Formula & Symmetry & Method & Plasma energy of the free electrons [eV] \\
\hline
MoNiP & P-62m & r2SCAN, from the optical spectrum & 2.63 \\
BiIn2Te3 & Immm & r2SCAN+rVV10, from the optical spectrum & 4.32 \\
MnFeAl & P4/nmm & r2SCAN+rVV10, from the optical spectrum & 3.80 \\
platinum sesquisulfide & R-3m & r2SCAN+rVV10, from the optical spectrum & 2.74 \\